DFT results

compound & symmetry & method & result \\
\hline
hexagonal Ta$_5$Si$_3$ & P6$_3$/mcm & DFT (PBE) & unit cell volume 258.6 Å³; number of atoms in the cell 16; volume per atom 16.16 Å³ \\
V$_5$GaC$_2$ & Amm2 & r2SCAN meta-GGA & unit cell volume (Z = 2) 188.6 Å³ \\
W$_2$AlC & P6$_3$/mmc & HSE06 hybrid DFT & unit cell volume 104.9 Å³; number of formula units Z 2 \\
Ba$_4$SO$_3$ & P$\bar{4}$3m & DFT-LDA & unit cell volume (8 atoms) 223.2 Å³; volume per atom 27.90 Å³ \\
HfSbTe & Immm & r2SCAN+rVV10 & unit cell volume 300.7 Å³; number of formula units Z 4 \\
Pt$_5$Al$_2$O$_4$ & P$\bar{3}$m1 & r2SCAN meta-GGA & unit cell volume 131.3 Å³; number of formula units Z 1 \\
Ca$_4$CdAu$_3$Zn$_8$ & Cm & MACE-MPA-0 (machine-learned potential) & unit cell volume (32 atoms) 651.5 Å³ \\
LiZnGa$_3$As$_4$ & P$\bar{4}$2m & r2SCAN meta-GGA & unit cell volume (9 atoms) 188.1 Å³ \\